Simulation summary

According to r2SCAN, Cs6OBr4 (R-3c) has a unit cell volume (hexagonal axes) of 2870 Å³, a number of formula units Z of 6 and a volume per atom of 43.49 Å³.

According to r2SCAN, Fe13Ge3 (Pm-3m) has a unit cell volume of 191.8 Å³, a number of formula units Z of 1 and a volume per atom of 11.99 Å³.